SnCa2Se3 (P-3m1), 300 K | r²SCAN+rVV10 | median mean free path (MFP) of heat-conducting phonons 8.5 nm | median vg (heat carriers) 2.0 km s⁻¹ | median relaxation time of heat-carrying phonons 4.5 ps
Al2Ni3Fe3 (Pmmm) | r²SCAN with spin–orbit coupling | spin-only saturation magnetization μ₀M_s 1.19 T
Al4P3As (Amm2) | PET-MAD-S 1.6 (machine-learned potential) | wavenumber of the lowest-lying optical phonon at the Brillouin zone centre (negative if imaginary) 88.37 1/cm | average lattice thermal conductivity at room temperature 60.09 W m-1 K-1 | isotopically pure lattice thermal conductivity κ_pure at room temperature, averaged over x, y and z 60.09 W m-1 K-1
Ca3Mn2Ge3O12 (calcium manganese germanium garnet) (I4_1/a) | r²SCAN+U | rms displacement of O along c at 298 K 0.081 Å | rms vibrational amplitude of oxygen in a direction perpendicular to c at 298 K 0.083 Å
BiFr3 (Fm-3m) | BEEF-vdW (remark: doubtful: it includes the strain energy of another functional's geometry) | E_f -0.2 eV per atom
SnCdCuAgSe4 (I-4), hole carriers | r²SCAN with spin–orbit coupling (remark: The undoped crystal's own electrons and holes change the coefficient by 10 μV/K or more up to 10¹⁹ per cm³ at 300 K, up to 10²⁰ at 600 K and up to 10²⁰ at 900 K, and the second set's often at heavier doping and lower temperature too. Those values, of which some even have their sign reversed, hang on the gap, and on giving electrons and holes the same relaxation time. r2SCAN usually makes a gap too narrow. HSE06 gives these bands a gap of 0.56 eV) | (S²σ/τ)_max at room temperature 14 ×10¹⁰ W/(m K² s) | (S²σ/τ)_max at T = 600 K 40 ×10¹⁰ W/(m K² s) | (S²σ/τ)_max at T = 900 K 59 ×10¹⁰ W/(m K² s)
CsVBr3 (P63/mmc) | r²SCAN+U+rVV10 and HSE06 | ion-clamped dielectric constant 3.30 | ε0 − ε∞ 2.69 | refractive index (RI) 1.82 | n_max − n_min 0.090 | sub-bandgap reflectance 0.084 | optical polarizability 16.0 Å³ per formula unit
ZnCd6MgS8 (P-42m), P = 1 GPa | TM | hole effective mass mh* harmonically averaged over directions 0.402 m_e
Pb2RaBaF8 (P4/mmm) | SCAN | me* 0.52 m_e
Mn3SiO4F2 (Pnma), 600 K | r²SCAN+U | 50% quantile of the κL-weighted phonon frequency distribution 65 1/cm | 90% quantile of the κL-weighted phonon frequency distribution 211 1/cm
MoDyB4 (Pbam) | DFT-r2SCAN | E_f -0.7 eV per atom
MgCd3TeS3 (Cm) | HSEsol | hole effective mass mh* harmonically averaged over directions 0.401 m_e | Hill-averaged shear modulus GH 17.72 GPa | Young's modulus (Voigt–Reuss–Hill average) 48.20 GPa | maximum zone-centre vibrational frequency of the computational cell 341.6 1/cm | formation energy referenced to the I-42m phases of MgCd3Te4 and MgCd3S4 24.05 meV atom⁻¹ | Poisson's ratio (Hill) 0.360
C7H6ClN3O4S2 (P1), biaxially strained by +1.5% in the (001) plane | rVV10 (remark: doubtful: two programs disagree under rVV10) | me* 4.40 m_e
orthorhombic potassium tetrathioantimonate | r²SCAN+rVV10 | E_f -1.1 eV per atom
Ni5Si(010) surface (Cmmm), 5.1 Å thick film | DFT-PBEsol | D(E) averaged from about 0.2 eV below to about 0.2 eV above EF 1.069 states/eV per atom | near-EF spin polarization -37.39 % | maximum site-projected spin moment 0.367 Bohr magnetons
BaAuZn2Al (Imm2) | DFT-r2SCAN | absorptive part of the interband relative permittivity at 0.5 eV 51 | absorptive part of the interband relative permittivity at 0.75 eV 34 | absorptive part of the interband relative permittivity at 1 eV 38 | absorptive part of the interband relative permittivity at 1.25 eV 35 | absorptive part of the interband relative permittivity at 1.5 eV 30 | absorptive part of the interband relative permittivity at 2 eV 19
Au5Ag7 (C2/m) | DFT-r2SCAN | bulk resistivity times mean free path along the axis where the product is largest 11.6 ×10⁻¹⁶ Ω m²
Zn4IrNi15 (P4/mmm) | DFT-r2SCAN | N(EF) including spin-orbit coupling 0.71 per eV per atom | binding energy per atom relative to free atoms (SOC included) 4.13 eV per atom
Mo3Sb (Pm-3n), +3% (001) biaxial strain, out-of-plane dimension fixed | DFT-r2SCAN | D(E) averaged from about 0.2 eV below to about 0.2 eV above EF 0.707 states/eV per atom | elastic strain energy 46.12 meV atom⁻¹ | direction-averaged in-plane stress σip (positive for tension) 14.05 GPa
Ga4CdAs4S(11-20) surface (R3m), terminated by Ga4CdAs4S over Ga4CdAs4S | DFT-r2SCAN | out-of-plane displacement of outer cadmium atoms (positive away from the slab centre) -0.31 Å | out-of-plane displacement of outer arsenic atoms (positive away from the slab centre) 0.22 Å | out-of-plane displacement of outer gallium atoms (positive away from the slab centre) -0.47 Å | out-of-plane displacement of outer sulfur atoms (positive away from the slab centre) 0.22 Å
MgNa4Ge2Se6 (C2) | DFT-r2SCAN | single-crystal elastic constant C46 2.5 GPa
monolayer PdS2 on Cu3Au(111) | r²SCAN+rVV10 | unrelaxed work of separation W_sep 0.998 J/m^2 | interface distance d 2.246 Å | contact work function 4.910 eV | ΔE_vac on adding the sheet -0.332 eV
9R-barium ruthenium trioxide | DFT-r2SCAN | theoretical density 6.89 g/cm^3 | E_hull (compound itself excluded from the hull) -25 meV atom⁻¹ | energy of cohesion 5.41 eV per atom | DOS at the Fermi level 0.19 per eV per atom
AgGaTeS (Cc) | r²SCAN+rVV10 | single-crystal elastic constant C11 84.0 GPa | single-crystal elastic constant C12 39.9 GPa | single-crystal elastic constant C13 49.7 GPa | single-crystal elastic constant C22 87.0 GPa | single-crystal elastic constant C23 52.6 GPa | single-crystal elastic constant C33 68.4 GPa
Pm-3m NdZn(110) on P6322 Ni3N(11-21) | r²SCAN+rVV10 | work of separation (WoS) 3.30 J/m^2 | shortest distance across the interface 2.22 Å
PtSnS2Se2 (P-3m1), +2% (0001) biaxial strain, out-of-plane dimension fixed | r²SCAN+D3(BJ) | average nearest-neighbour interatomic distance 2.562 Å | shortest Pt nearest-neighbour distance 2.522 Å | longest Pt–X distance (X = first-shell neighbor) 2.522 Å
W32Ti24C39 (R3m) | DFT-r2SCAN | E_f -0.6 eV per atom
ScCeSb (I4/mmm) | DFT-r2SCAN | theoretical density 6.00 g/cm^3 | energy of cohesion 4.50 eV per atom
Bi4AlGaCs4 (P2_1/m), element: Cs | r²SCAN, harmonic | 1D u_rms(Cs) at 298 K (r2SCAN) 0.203 Å
Cs2NaAu3(CN)6 (P63/mmc) | DFT-r2SCAN | VB1–VB2 splitting 0.00 eV
CsRb2ZrCl8 (P2/m) | r²SCAN+rVV10 | energy above the ground-state hull 48 meV atom⁻¹ | energy of cohesion 3.72 eV per atom | theoretical density 3.15 g/cm^3
Sn4Mn4La3 (Immm) | DFT-r2SCAN | bulk modulus B 66 GPa